MAX-phase Hf₂GeC | DFT-r2SCAN | reflectance (λ = 450 nm): 51 % | reflectance (λ = 550 nm): 51 % | reflectance (λ = 633 nm): 51 % | reflectance (λ = 650 nm): 51 %
Ag2Ga8Al [C2/m] | DFT-r2SCAN | reflectance (λ = 450 nm): 76 % | reflectance (λ = 550 nm): 73 % | reflectance (λ = 633 nm): 72 % | reflectance (λ = 650 nm): 72 %
SrPtAs [P-6m2] | DFT-r2SCAN | reflectance (λ = 450 nm): 32 % | reflectance (λ = 550 nm): 51 % | reflectance (λ = 633 nm): 57 % | reflectance (λ = 650 nm): 58 %
Y₃Mg₃Ni₂ [C2/m] | DFT-r2SCAN | reflectance (λ = 450 nm): 55 % | reflectance (λ = 550 nm): 55 % | reflectance (λ = 633 nm): 53 % | reflectance (λ = 650 nm): 53 %
NiBi4 [P4/nbm] | r2SCAN+rVV10 | reflectance (λ = 450 nm): 67 % | reflectance (λ = 550 nm): 67 % | reflectance (λ = 633 nm): 68 % | reflectance (λ = 650 nm): 69 %
Ca2Pt4P3 [I-4m2] | DFT-r2SCAN | reflectance (λ = 450 nm): 37 % | reflectance (λ = 550 nm): 44 % | reflectance (λ = 633 nm): 47 % | reflectance (λ = 650 nm): 48 %
MoRhPd [I4mm] | DFT-r2SCAN | reflectance (λ = 450 nm): 66 % | reflectance (λ = 550 nm): 66 % | reflectance (λ = 633 nm): 67 % | reflectance (λ = 650 nm): 69 %
ScRhIn4Ga [P4/mmm] | DFT-r2SCAN | reflectance (λ = 450 nm): 58 % | reflectance (λ = 550 nm): 56 % | reflectance (λ = 633 nm): 62 % | reflectance (λ = 650 nm): 63 %
RhPd₄Pt₄ [I4/mmm] | DFT-r2SCAN | reflectance (λ = 450 nm): 69 % | reflectance (λ = 550 nm): 74 % | reflectance (λ = 633 nm): 76 % | reflectance (λ = 650 nm): 77 %
La₂RuZn₃ [R-3m] | DFT-r2SCAN | reflectance (λ = 450 nm): 61 % | reflectance (λ = 550 nm): 61 % | reflectance (λ = 633 nm): 59 % | reflectance (λ = 650 nm): 60 %
Ca₂In [P6₃/mmc] | DFT-r2SCAN | reflectance (λ = 450 nm): 52 % | reflectance (λ = 550 nm): 61 % | reflectance (λ = 633 nm): 62 % | reflectance (λ = 650 nm): 62 %
Zr₉Mo₄Ir [P6₃/mmc] | DFT-r2SCAN | reflectance (λ = 450 nm): 57 % | reflectance (λ = 550 nm): 58 % | reflectance (λ = 633 nm): 62 % | reflectance (λ = 650 nm): 63 %
CaCu₉Ge₄ [I4/mcm] | DFT-r2SCAN | reflectance (λ = 450 nm): 56 % | reflectance (λ = 550 nm): 66 % | reflectance (λ = 633 nm): 66 % | reflectance (λ = 650 nm): 65 %
ZrRhPdSn [F-43m] | DFT-r2SCAN | reflectance (λ = 450 nm): 47 % | reflectance (λ = 550 nm): 48 % | reflectance (λ = 633 nm): 43 % | reflectance (λ = 650 nm): 43 %
CeU₂O₆ [Immm] | r2SCAN+U | reflectance (λ = 450 nm): 16 % | reflectance (λ = 550 nm): 14 % | reflectance (λ = 633 nm): 14 % | reflectance (λ = 650 nm): 14 %
Y₄PdAg [F-43m] | DFT-r2SCAN | reflectance (λ = 450 nm): 60 % | reflectance (λ = 550 nm): 57 % | reflectance (λ = 633 nm): 54 % | reflectance (λ = 650 nm): 55 %